Calculated properties

Calculations on Mn₃PS₈ (#166) with r²SCAN+rVV10 yield a convex hull distance ΔE_hull of 29 meV atom⁻¹, a cohesive energy (E_coh) of 3.86 eV per atom and a ρ_calc of 3.41 g/cc.

Calculations on La₂ZnMoO₆ (#2) with r²SCAN+U yield a convex hull distance ΔE_hull of 27 meV atom⁻¹ and a ρ_calc of 6.92 g/cc.

With r²SCAN, we obtain for TlHIF7 (P-1) a convex hull distance ΔE_hull of 0.0 meV atom⁻¹, a cohesive energy (E_coh) of 2.95 eV per atom, a ρ_calc of 5.09 g/cc and a ΔE_f with SOC of -1.734 eV per atom.

With r²SCAN+rVV10, we obtain for AgCdGaTe₃ (#8) a convex hull distance ΔE_hull of 22 meV atom⁻¹, a cohesive energy (E_coh) of 2.86 eV per atom, a ρ_calc of 5.88 g/cc and a ΔE_f with SOC of -0.344 eV per atom.

With r²SCAN+rVV10, we obtain for NaVO₂(IO₃)₂·H₂O (#4) a convex hull distance ΔE_hull of 0.0 meV atom⁻¹, a cohesive energy (E_coh) of 3.83 eV per atom, a ρ_calc of 4.11 g/cc and a ΔE_f with SOC of -1.202 eV per atom.

Calculations on TlCaFeCl₅ (#15) with r²SCAN+U+rVV10 yield a convex hull distance ΔE_hull of 65 meV atom⁻¹, a ρ_calc of 3.46 g/cc and a ΔE_f with SOC of -1.705 eV per atom.

Calculations on Zn₂MnTeO₆ (#15) with r²SCAN+U yield a convex hull distance ΔE_hull of 13 meV atom⁻¹, a ρ_calc of 5.73 g/cc and a ΔE_f with SOC of -1.627 eV per atom.

Calculations on Cs₂Cd₂Se₂S (#12) with r²SCAN+rVV10 yield a convex hull distance ΔE_hull of 19 meV atom⁻¹, a cohesive energy (E_coh) of 2.92 eV per atom and a ρ_calc of 4.91 g/cc.

Calculations on K₂VPN₄ (#82) with r²SCAN yield a convex hull distance ΔE_hull of 0.0 meV atom⁻¹, a cohesive energy (E_coh) of 4.49 eV per atom and a ρ_calc of 3.10 g/cc.

With r²SCAN, we obtain for TaCoIrAl (#216) a convex hull distance ΔE_hull of 0.0 meV atom⁻¹, a cohesive energy (E_coh) of 6.56 eV per atom, a ρ_calc of 13.31 g/cc and a ΔE_f with SOC of -0.719 eV per atom.

Calculations on PuF3 (P63/mmc) with r²SCAN+U yield a convex hull distance ΔE_hull of 15 meV atom⁻¹ and a ρ_calc of 9.53 g/cc. When PuF3 (P63/mmc) is measured, the density is 9.488 g/cm³.

Calculations on CdPaBr₆ (#12) with r²SCAN+rVV10 yield a convex hull distance ΔE_hull of 42 meV atom⁻¹, a cohesive energy (E_coh) of 3.54 eV per atom, a ρ_calc of 5.21 g/cc and a ΔE_f with SOC of -1.401 eV per atom.

With r²SCAN+rVV10, we obtain for C₁₅H₁₇N₃O₂ (#4) a convex hull distance ΔE_hull of 201 meV atom⁻¹, a cohesive energy (E_coh) of 4.87 eV per atom and a ρ_calc of 1.44 g/cc.

With r²SCAN, we obtain for Cs₃(B₁₂H₁₂)Cl (#166) a convex hull distance ΔE_hull of 0.0 meV atom⁻¹, a cohesive energy (E_coh) of 4.34 eV per atom and a ρ_calc of 2.61 g/cc.

With r²SCAN, we obtain for Na₂ZnH₄ (#62) a convex hull distance ΔE_hull of 0.0 meV atom⁻¹, a cohesive energy (E_coh) of 2.09 eV per atom and a ρ_calc of 2.22 g/cc.

Calculations on UP₂S₇ (#70) with r²SCAN+rVV10 yield a convex hull distance ΔE_hull of 0.0 meV atom⁻¹, a cohesive energy (E_coh) of 4.21 eV per atom, a ρ_calc of 3.39 g/cc and a ΔE_f with SOC of -0.746 eV per atom.

Calculations on RbNa₃Ag₂Sb₂ (#6) with r²SCAN+rVV10 yield a convex hull distance ΔE_hull of 40 meV atom⁻¹, a cohesive energy (E_coh) of 2.41 eV per atom, a ρ_calc of 4.42 g/cc and a ΔE_f with SOC of -0.393 eV per atom.

With r²SCAN+U, we obtain for Sr₃CoRhO₆ (#15) a convex hull distance ΔE_hull of 0.0 meV atom⁻¹ and a ρ_calc of 5.87 g/cc.

Calculations on KB₅O₇(OH)₂·H₂O (#14) with r²SCAN+rVV10 yield a convex hull distance ΔE_hull of 0.0 meV atom⁻¹, a cohesive energy (E_coh) of 5.69 eV per atom and a ρ_calc of 2.20 g/cc.

With r²SCAN, we obtain for MgS (#160) a convex hull distance ΔE_hull of 25 meV atom⁻¹, a cohesive energy (E_coh) of 3.98 eV per atom and a ρ_calc of 2.06 g/cc. In experiments on MgS (Fm-3m), the cohesive energy is 4 eV per atom (from formation heats). In experiments on MgS (cubic, Fm-3m), the density is 2.68 g/cm³ (298 K).

Calculations on NaAgCa₂Br₆ (#146) with r²SCAN+rVV10 yield a convex hull distance ΔE_hull of 20 meV atom⁻¹, a cohesive energy (E_coh) of 3.57 eV per atom and a ρ_calc of 3.86 g/cc.

Calculations on Ba₁₀CuRu₄O₂₀ (#87) with r²SCAN+U yield a convex hull distance ΔE_hull of 3 meV atom⁻¹ and a ρ_calc of 6.63 g/cc.

With r²SCAN+U+rVV10, we obtain for MgMn₃I₈ (#166) a convex hull distance ΔE_hull of 0.0 meV atom⁻¹, a ρ_calc of 4.89 g/cc and a ΔE_f with SOC of -0.923 eV per atom.

Calculations on Li₂CdZnF₆ (#146) with r²SCAN yield a convex hull distance ΔE_hull of 31 meV atom⁻¹, a cohesive energy (E_coh) of 3.86 eV per atom and a ρ_calc of 4.62 g/cc.

Calculations on Zn₂FeCr₃O₈ (#166) with r²SCAN+U yield a convex hull distance ΔE_hull of 1 meV atom⁻¹ and a ρ_calc of 5.35 g/cc.

With r²SCAN+rVV10, we obtain for Tl₂LaBiSe₄ (#10) a convex hull distance ΔE_hull of 8 meV atom⁻¹, a cohesive energy (E_coh) of 3.85 eV per atom, a ρ_calc of 7.27 g/cc and a ΔE_f with SOC of -0.995 eV per atom.

With r²SCAN+U, we obtain for Ba₆Y₂Fe₄O₁₅ (#13) a convex hull distance ΔE_hull of 0.0 meV atom⁻¹ and a ρ_calc of 5.47 g/cc.

With r²SCAN+rVV10, we obtain for C₁₀H₄ClNO₂S₂ (#62) a convex hull distance ΔE_hull of 330 meV atom⁻¹, a cohesive energy (E_coh) of 5.31 eV per atom and a ρ_calc of 1.91 g/cc.

With r²SCAN+U+rVV10, we obtain for RbTlVI₆ (#149) a convex hull distance ΔE_hull of 74 meV atom⁻¹, a ρ_calc of 4.72 g/cc and a ΔE_f with SOC of -0.733 eV per atom.

With r²SCAN, we obtain for Bi6CrO12 (R-3) a convex hull distance ΔE_hull of 141 meV atom⁻¹, a cohesive energy (E_coh) of 4.01 eV per atom, a ρ_calc of 8.92 g/cc and a ΔE_f with SOC of -1.168 eV per atom.

With r²SCAN, we obtain for BaNpTaO₆ (#163) a convex hull distance ΔE_hull of 96 meV atom⁻¹, a cohesive energy (E_coh) of 6.74 eV per atom, a ρ_calc of 7.13 g/cc and a ΔE_f with SOC of -3.256 eV per atom.

With r²SCAN+rVV10, we obtain for FrAcSe₂ (#166) a convex hull distance ΔE_hull of 0.0 meV atom⁻¹, a ρ_calc of 6.45 g/cc and a ΔE_f with SOC of -2.062 eV per atom.